Simulation summary

Task: estimate the HSE06 hybrid DFT result for LiGaTeCl2 [Pmn21].
Answer: theoretical band gap 3.19 eV

Q: What does r2SCAN+rVV10 give for Cs2NaMoCl6 double perovskite [Fm-3m, no. 225]?
A: The theoretical band gap is 2.41 eV.

Measurements on SnS2 (P-3m1) find a band gap of 2.17 eV.
Task: estimate the r2SCAN meta-GGA result for 2H-SnS2.
Answer: theoretical band gap 1.89 eV

Task: estimate the vdW-DF-C09 result for In2AlP2As [I-4m2, no. 119].
Answer: theoretical band gap 0.91 eV

Q: What does r2SCAN meta-GGA give for YZn5 [P6/mmm]?
A: The theoretical band gap is 0.00 eV.

Task: estimate the HSE06 hybrid DFT result for NaNbBr2Cl6 [P-1].
Answer: theoretical band gap 2.47 eV

Q: What does r2SCAN meta-GGA give for NdNiIn2 [Cmcm, no. 63] (remark: 4f levels left out)?
A: The theoretical band gap is 0.00 eV.

When unstrained GaSb (zincblende, F-43m) is measured, the band gap is 0.73 eV (300 K).
Q: What does GGA-PBE give for zinc-blende GaSb ((110) plane strained biaxially by +1.5%, remaining dimensions unchanged)?
A: The theoretical band gap is 0.00 eV.